rev-vdW-DF2 run on Bi4GeSe7 (P-3m1) finished: volume of the unit cell = 335.5 Å³, number of atoms in the cell = 12
HSE06 run on CuLaMgP2 (#156) finished: unit cell volume = 103.5 Å³, number of formula units Z = 1
PBEsol run on F34Fe7Pb7 (#12) (remark: not the ground state) finished: volume of the conventional unit cell = 1372 Å³, number of atoms in the cell = 96
PBEsol run on gamma-CMo finished: conventional cell volume (2 atoms) = 20.27 Å³, volume per atom = 10.14 Å³
r2SCAN run on GaRu4Sc5 (#123) finished: unit cell volume = 168.9 Å³, number of atoms in the cell = 10
PET-MAD-S 1.6 (machine-learned potential) run on LuSi (Cmcm) finished: unit-cell volume (8 atoms) = 157.5 Å³
r2SCAN run on ZrCo2B2 (P21/m) finished: unit-cell volume (Z = 2) = 103.0 Å³
GFN1-xTB (tight binding) run on Al3P2As (P3m1) finished: cell volume = 128.7 Å³, number of formula units Z = 1
r2SCAN run on AlFeO4 (#109) finished: conventional cell volume = 213.9 Å³, number of atoms in the cell = 24, volume per atom = 8.914 Å³
PET-OMAD-S (machine-learned potential) run on AgPt2Y (#139) finished: cell volume V = 140.7 Å³, number of atoms in the cell = 8
HSE06 run on Ag2CdSiTeSe3 (Cm) finished: volume of the conventional unit cell (Z = 2) = 436.6 Å³, volume per atom = 27.29 Å³
r2SCAN run on CuMn3Po4 (#111) finished: volume of the conventional unit cell (Z = 1) = 243.8 Å³